formula	space group	theory	ab-plane electron-phonon resistivity at 300 K [μΩ-cm]	phonon contribution to the c-axis resistivity at 300 K [μΩ-cm]	λ	mean free path of electrons at 300 K [nm]
Ru2Ga2Ge	P-3m1	r2SCAN	23.72	31.84	0.558	4.650
IrPtNi2Ge2	P4mm	r2SCAN	38.55	30.76	0.328	4.814
LaPtGe3	I4mm	r2SCAN	15.49	41.87	0.361	10.60